Calculations on holes in Ba3CaGe2O8 (P-3m1) with r²SCAN + spin-orbit coupling (remark: The holes are so heavy that they may hop rather than move in bands, which the calculation assumes) yield a Seebeck coefficient α for a doping density of 1e+18/cm³ at 900 K of 917 μV K⁻¹, a Seebeck coefficient α for a doping density of 1e+19/cm³ at 900 K of 719 μV K⁻¹, a Seebeck coefficient α for a doping density of 1e+20/cm³ at 900 K of 521 μV K⁻¹ and a Seebeck coefficient α for a doping density of 1e+21/cm³ at 900 K of 325 μV K⁻¹.
With r²SCAN with HSE06 band edges, we obtain for the point defect Ge_Si in α-quartz SiO₂ (P3₂21, #154) a ZPL energy for hole capture by the -2 charge state of 6.72 eV and a mean phonon energy of the q → q + 1 hole-capture transition with q = -2 of 46 meV.